Simulation summary

crystal & symmetry & functional & result \\
\hline
Cs2LiH3 & P4/mmm & DFT-r2SCAN & cell volume V (6 atoms) 138.5 Å³ \\
O3-NaCrO2 & R-3m & r2SCAN+U & cell volume (hexagonal axes, 12 atoms) 121.9 Å³ \\
monoclinic Ga₉Ge₂BiAs₆ & C2 & DFT-r2SCAN & conventional cell volume 1709 Å³; number of atoms in the cell 72 \\
trigonal Cs₂CoS₂F & P3̄m1 & DFT-HSE06 & unit cell volume (Z = 1) 132.6 Å³ \\
cubic WGe & P2₁3 & DFT-r2SCAN & unit-cell volume 122.8 Å³; number of atoms in the cell 8 \\
CaRh3Ge2 & P6/mmm & MS1 & unit cell volume (6 atoms) 101.7 Å³ \\
monoclinic WMo₃O₁₂ & Pm & LDA+U & volume of the conventional unit cell 189.7 Å³; number of formula units Z 1; volume per atom 11.86 Å³ \\
triclinic K₂GeO₂ & P1̄ & DFT-r2SCAN & cell volume 397.4 Å³; number of formula units Z 4 \\
trigonal Hf₂B₃Cl & P3̄m1 & r2SCAN+rVV10 & volume of the conventional unit cell 148.3 Å³; number of atoms in the cell 12 \\
Zr2S3Te & P3m1 & rVV10 & unit cell volume 150.4 Å³; number of atoms in the cell 6 \\
orthorhombic Mn₉Fe₄Ga₁₁ & Cmmm & DFT-r2SCAN & unit cell volume (48 atoms) 670.6 Å³ \\
monoclinic CsVBr₆ & C2/m & DFT-PBEsol & unit cell volume 538.4 Å³; number of formula units Z 2 \\
triclinic InGa₂Al₃As₆ & P1 & DFT-PBEsol & cell volume V (Z = 1) 283.9 Å³ \\
Na3Lu2Cl9 & P1 & r2SCAN+rVV10 & volume of the unit cell (14 atoms) 353.6 Å³ \\
monoclinic Cd(BF₄)₂ & C2/c & DFT-r2SCAN & unit-cell volume 555.7 Å³; number of formula units Z 4 \\
Ni3Be2 & P4/mmm & DFT-PBEsol & unit-cell volume (10 atoms) 89.50 Å³ \\
trigonal Mg₄Sn₃SiN₈ & P3m1 & PET-OMAD-S+D3(BJ) (machine-learned potential) & cell volume V 205.6 Å³; number of formula units Z 1 \\
cubic BaCaAgZn & F4̄3m & DFT-r2SCAN & unit cell volume (Z = 4) 474.1 Å³ \\
rhombohedral CoRhBr₆ & R3̄ & DFT-PBEsol & unit cell volume (hexagonal axes) 548.6 Å³; number of formula units Z 3 \\
trigonal ScAlN₂ & P3m1 & MACE-MPA-0 (machine-learned potential) & unit-cell volume 100.0 Å³; number of formula units Z 2 \\
orthorhombic MgCd₄S₄Se & Imm2 & PET-MAD-S 1.6 (machine-learned potential) & volume of the unit cell 508.8 Å³; number of formula units Z 2; volume per atom 25.44 Å³ \\
HfNb3C3 & Pm-3m & DFT-r2SCAN & volume of the conventional unit cell (7 atoms) 90.79 Å³ \\
monoclinic NaAg₃O₄ & P2/m & DFT-r2SCAN & unit-cell volume 104.1 Å³; number of formula units Z 1 \\
orthorhombic Pb₃HfTi₂O₉ & Cmmm & DFT-PBEsol & cell volume 381.0 Å³; number of atoms in the cell 30 \\
BaS8 & C2 & DFT-r2SCAN & unit cell volume (18 atoms) 523.3 Å³ \\
Ta3O & R-3c & DFT-r2SCAN & volume of the unit cell (hexagonal axes) 353.3 Å³; number of atoms in the cell 24 \\
trigonal Nb₄Mo₂C₃ & P3m1 & DFT-r2SCAN & unit cell volume (9 atoms) 121.9 Å³; volume per atom 13.54 Å³ \\
tetragonal Mg₃AgAu₄ & P4/mmm & DFT-r2SCAN & volume of the conventional unit cell (8 atoms) 139.6 Å³; volume per atom 17.45 Å³ \\
monoclinic FePTe & P2₁/c & DFT-PBEsol & cell volume (Z = 4) 192.9 Å³ \\
trigonal Hf₃ZrC₂S₂ & P3m1 & DFT-r2SCAN & volume of the conventional unit cell 120.1 Å³; number of formula units Z 1; volume per atom 15.02 Å³ \\
PdPt2Ni & Pmmm & MACE-MPA-0 (machine-learned potential) & conventional cell volume 58.09 Å³; number of atoms in the cell 4 \\
tetragonal Be₂Si₂C₃ & P4₂/nmc & DFT-r2SCAN & unit cell volume (14 atoms) 123.3 Å³ \\